First-principles data

compound & space group & method & total spin moment per formula unit [μB] \\
\hline
B$_2$CN$_2$ & Pm & r2SCAN+rVV10 & 0.00 \\
AgMgLi & I4mm & PBEsol & 0.00 \\